Simulation summary

ordered Sn0.5Si0.5 (F-43m, No. 216), temperature: 600, bands: hse06, carriers: electrons, doping: 19 by strained cells' levels (r2SCAN, without spin-orbit coupling) → electrons' deformation potential 3.3 eV
ZnAg2SiTe4 (I-4, No. 82), temperature: 600, bands: hse06, carriers: electrons, doping: 19 by strained cells' levels (r2SCAN, without spin-orbit coupling) → electrons' deformation potential 5.6 eV